Computed values

## rhombohedral potassium niobium oxide [R3m, no. 160], -2% (11$\bar{2}$0) biaxial strain
PBEsol results
lowest zone-centre optic mode frequency (negative when imaginary): 94.97 1/cm
average high-frequency dielectric constant: 5.701
static refractive index n(0) averaged over directions: 2.388
experimental value: unstrained KNbO3 (Amm2): electronic permittivity 4.69, refractive index 2.3

## Ta5Nb3 [P4/mmm]
PET-OMAD-S (machine-learned potential) results
lowest zone-centre optic mode frequency (negative when imaginary): 32.01 1/cm

## rhombohedral PtAl$_4$ [R$\bar{3}$m, no. 166]
HISS results
lowest zone-centre optic mode frequency (negative when imaginary): 92.18 1/cm

## orthorhombic IrPdO$_4$ [Cmmm, no. 65], +0.75% (001) biaxial strain
HSE06 results
lowest zone-centre optic mode frequency (negative when imaginary): 77.69 1/cm

## orthorhombic Au$_2$AgSn$_3$In$_2$ [C222, no. 21], keeping the Au$_2$Ni$_3$AgIn$_2$ lattice
PBEsol results
lowest zone-centre optic mode frequency (negative when imaginary): 62.76 1/cm

## orthorhombic KIn$_2$F$_7$ [Cmmm, no. 65]
PET-MAD-S 1.6 (machine-learned potential) results
lowest zone-centre optic mode frequency (negative when imaginary): 59.62 1/cm

## hexagonal titanium diselenide (TiSe$_2$) [P6$_3$mc, no. 186]
optB88-vdW results
lowest zone-centre optic mode frequency (negative when imaginary): 27.31 1/cm

## monoclinic Li$_2$CrOBr$_5$ [Cm, no. 8]
r2SCAN results
lowest zone-centre optic mode frequency (negative when imaginary): 19.44 1/cm